First-principles data

rev-vdW-DF2 run on Po2Bi2S, sheet, two layers, parallel, Po over Po finished: interlayer binding energy of the bilayer = 0.207 J/m^2